DFT results

* Sc$_2$Te$_3$ (scandium telluride) (#15): DFT-r2SCAN unit-cell volume (Z = 4) 607.9 Å³, volume per atom 30.40 Å³
* Cd$_5$SSe$_2$Te$_2$ (#160): revPBE cell volume V (hexagonal axes) 960.3 Å³, number of atoms in the cell 30, volume per atom 32.01 Å³
* HgSnSeTe (#160): SevenNet-l3i5 (machine-learned potential) cell volume (hexagonal axes) 340.2 Å³, number of formula units Z 3
* CaZr$_8$Mo$_4$Sn$_3$B$_{20}$ (#166): DFT-r2SCAN cell volume (hexagonal axes) 2631 Å³, number of atoms in the cell 216